When GaScN$_{2}$ [R3m] is calculated with GGA-PBEsol, the mean atomic volume is 12.8 A^3/atom.